{"formula": "O1-CoO2", "sg": "#164", "case": "2D form, 4-layer-thick film", "xc": "r²SCAN+D3(BJ)", "remark": "doubtful", "energy of cleavage [J/m^2]": 0.38}
{"formula": "MoSeTe", "sg": "#11", "case": "2D form, 3-layer-thick film", "xc": "PBE+D3(BJ)", "energy of cleavage [J/m^2]": 0.56}
{"formula": "WTe2", "sg": "#31", "case": "2D form, 2-layer-thick film", "xc": "PBE+D3(BJ)", "energy of cleavage [J/m^2]": 0.59}
{"formula": "Mg2SnBr6", "sg": "#12", "case": "2D form, 2-layer-thick film", "xc": "PBE+D3(BJ)", "energy of cleavage [J/m^2]": 0.20}